DFT results

| formula | symmetry | theory | result |
|---|---|---|---|
| Mo2N | Pbcn | r²SCAN | mean Bader basin volume (Mo) 14.1 Å³; mean Bader basin volume (N) 8.4 Å³ |
| ScHfW4 | F-43m | r²SCAN | mean Bader basin volume (Sc) 10.7 Å³; mean Bader basin volume (Hf) 15.0 Å³; mean Bader basin volume (W) 20.9 Å³ |
| MnPdAu2 | I-4m2 | r²SCAN | mean Bader basin volume (Mn) 11.0 Å³; mean Bader basin volume (Pd) 16.3 Å³; mean Bader basin volume (Au) 18.7 Å³ |
| Ti8Ni3Pd | P4/mmm | r²SCAN | mean Bader basin volume (Ni) 17.8 Å³; mean Bader basin volume (Pd) 21.0 Å³ |
| CaMg2Au2Ga2 | R-3m | r²SCAN | mean Bader basin volume (Ca) 14.6 Å³; mean Bader basin volume (Mg) 6.8 Å³; mean Bader basin volume (Au) 35.8 Å³; mean Bader basin volume (Ga) 22.1 Å³ |
| Ti6WGa5 | C2/m | r²SCAN | mean Bader basin volume (Ti) 11.5 Å³; mean Bader basin volume (W) 23.0 Å³; mean Bader basin volume (Ga) 19.0 Å³ |
| ZrNi9Al2 | P4/mmm | r²SCAN | mean Bader basin volume (Zr) 11.8 Å³; mean Bader basin volume (Ni) 13.0 Å³; mean Bader basin volume (Al) 5.2 Å³ |
| zirconium tungsten molybdate | P3m1 | r²SCAN+rVV10 | mean Bader basin volume (Zr) 10.1 Å³; mean Bader basin volume (W) 11.4 Å³; mean Bader basin volume (Mo) 10.9 Å³; mean Bader basin volume (O) 16.8 Å³ |
| Ba3Pt3Zn | Cmcm | r²SCAN | mean Bader basin volume (Ba) 27.5 Å³; mean Bader basin volume (Pt) 29.4 Å³; mean Bader basin volume (Zn) 19.6 Å³ |
| TlPHSe3 | C2/m | r²SCAN+rVV10 | mean Bader basin volume (Tl) 31.5 Å³; mean Bader basin volume (P) 14.8 Å³; mean Bader basin volume (H) 4.9 Å³; mean Bader basin volume (Se) 31.6 Å³ |
| Cs3Ac2NpSe6 | C2/m | r²SCAN+rVV10 | mean Bader basin volume (Cs) 39.7 Å³; mean Bader basin volume (Ac) 26.3 Å³; mean Bader basin volume (Np) 23.0 Å³; mean Bader basin volume (Se) 41.2 Å³ |
| Sr6Ca2MnFe7O24 | Cmm2 | r²SCAN+U | mean Bader basin volume (Sr) 14.9 Å³; mean Bader basin volume (Ca) 11.9 Å³; mean Bader basin volume (Mn) 6.6 Å³; mean Bader basin volume (Fe) 6.6 Å³; mean Bader basin volume (O) 11.8 Å³ |
| BiMnIn2S6 | P-1 | r²SCAN | mean Bader basin volume (Bi) 22.1 Å³; mean Bader basin volume (Mn) 10.5 Å³; mean Bader basin volume (In) 19.1 Å³; mean Bader basin volume (S) 28.3 Å³ |
| alpha-Na2S2 | P-62m | r²SCAN | mean Bader basin volume (Na) 9.6 Å³; mean Bader basin volume (S) 34.9 Å³ |
| SnGe2Se2S | Cmc21 | r²SCAN+rVV10 | mean Bader basin volume (Sn) 31.9 Å³; mean Bader basin volume (Ge) 24.0 Å³; mean Bader basin volume (Se) 34.2 Å³; mean Bader basin volume (S) 29.9 Å³ |
| NiFeCr4S8 | F-43m | r²SCAN | mean Bader basin volume (Ni) 13.4 Å³; mean Bader basin volume (Fe) 12.4 Å³; mean Bader basin volume (Cr) 9.5 Å³; mean Bader basin volume (S) 22.2 Å³ |